Calculated properties

Compound & Symmetry & Theory & Result \\
\hline
MgFe$_{2}$ & P6$_{3}$/mmc & r2SCAN & total magnetic moment 4.94 μB per formula unit \\
ZrNi$_{3}$Si$_{2}$ & P6/mmm & AM05 & magnetic moment per formula unit 0.00 μB \\
Mg$_{2}$Cd$_{3}$TeS$_{4}$ & I$\bar{4}$m2 & r²SCAN+rVV10 & net moment 0.00 μB per formula unit \\
Si2ON2 & Cmc21 & r²SCAN+rVV10 & total magnetic moment per formula unit 0.00 μB \\
Na$_{2}$CuP & Cmcm & r²SCAN+rVV10 & total magnetic moment per formula unit 0.00 μB \\
W2Mo2Mn3 & P6/mmm & r2SCAN & total spin moment 0.00 μB per formula unit \\
BaSrHfGeO6 & F-43m & r2SCAN & magnetic moment 0.00 μB per formula unit \\
Rh$_{5}$Ga$_{5}$Sb & P3m1 & r²SCAN+rVV10 & net moment per formula unit 0.00 μB \\